DFT results

Task: estimate the r²SCAN result for the (010) surface of Sm3Ir [Pnma] (ending in Sm over SmIr).
Answer: mean in-plane tensile surface stress 0.5 N/m

Task: estimate the r²SCAN result for the (130) Zr3AsN surface [Cmcm, No. 63] (As-terminated, with Zr beneath).
Answer: mean in-plane tensile surface stress 2.2 N/m